At the r2SCAN+rVV10 level, hexagonal ordered SrAgSb0.5P0.5 [P-6m2] shows an isochoric heat capacity (50 K) of 35.4 J/(mol K), an isochoric heat capacity (100 K) of 58.2 J/(mol K), an isochoric heat capacity (200 K) of 69.6 J/(mol K), an isochoric heat capacity (298 K) of 72.3 J/(mol K), an isochoric heat capacity (600 K) of 74.1 J/(mol K) and an isochoric heat capacity (1000 K) of 74.7 J/(mol K).